Simulation summary

Q: What does DFT (r2SCAN) give for Gd2Co7 (space group R-3m)?
A: The cell volume (hexagonal axes, Z = 6) is 784.1 Å³.

Q: What does hybrid DFT (HSE06) give for Ba2As3P3 (space group Cm)?
A: The cell volume (16 atoms) is 423.4 Å³ and the volume per atom is 26.46 Å³.

Task: estimate the EAM (force field) result for rhombohedral Cu$_{2}$Ni$_{3}$ (space group R-3m, no. 166).
Answer: cell volume (hexagonal axes, Z = 3) 168.9 Å³ and volume per atom 11.26 Å³

Task: estimate the rev-vdW-DF2 result for orthorhombic CuNi$_{3}$O$_{4}$ (space group Fmmm, no. 69).
Answer: cell volume (Z = 4) 293.1 Å³

Q: What does MACE-MPA-0 (machine-learned potential) give for tetragonal Au$_{2}$Zr (space group I4/mmm, no. 139)?
A: The cell volume is 115.4 Å³ and the number of atoms in the cell is 6.

Task: estimate the TM result for orthorhombic GeIrTi (space group Pnma, no. 62).
Answer: cell volume 181.2 Å³ and number of formula units Z 4

Q: What does DFT (r2SCAN) give for orthorhombic Ge$_{2}$LaPd (space group Cmcm, no. 63)?
A: The cell volume is 338.9 Å³ and the number of atoms in the cell is 16.

Task: estimate the DFT (PBEsol) result for DyPd2In (space group Fm-3m).
Answer: cell volume (Z = 4) 299.8 Å³

Task: estimate the r2SCAN+SOC result for monoclinic Pb$_{2}$Y (space group P2$_{1}$/m, no. 11).
Answer: cell volume (Z = 2) 170.7 Å³

Task: estimate the DFT (PBEsol) result for rhombohedral Co$_{3}$RhRu$_{3}$ (space group R3m, no. 160).
Answer: cell volume (hexagonal axes) 256.7 Å³ and number of atoms in the cell 21

Task: estimate the r2SCAN+rVV10 result for C21H44LiN3Si2 (space group P1).
Answer: cell volume (71 atoms) 596.4 Å³

Task: estimate the rev-vdW-DF2 result for tetragonal Hg$_{3}$Se$_{3}$SnTe (space group P4mm, no. 99).
Answer: cell volume 206.7 Å³ and number of formula units Z 1

Q: What does HSEsol give for Cu2ZnSiTe4 (space group I-4)?
A: The cell volume is 415.7 Å³ and the number of atoms in the cell is 16.

Q: What does DFT (PBE) give for gallium(III) phosphide (GaP)?
A: The cell volume (Z = 4) is 166.9 Å³ and the volume per atom is 20.86 Å³.

Task: estimate the r2SCAN+rVV10 result for H6Si5O2F4 (space group P1).
Answer: cell volume 517.1 Å³, number of atoms in the cell 34 and volume per atom 15.21 Å³

Q: What does DFT (PBEsol) give for monoclinic Co$_{4}$Ge$_{4}$V$_{3}$W (space group Pm, no. 6)?
A: The cell volume is 151.0 Å³ and the number of atoms in the cell is 12.